Calculated properties

Compound	Symmetry	Functional	Refractive index at long wavelengths	Electronic permittivity	Refractive index at 589 nm	Birefringence at long wavelengths	Birefringence at 589 nm	Abbe number
Rb5AsS4Cl2	Amm2	r2SCAN+rVV10 shifted to the HSE06 gap	1.76	3.09	1.80	0.009	0.008	24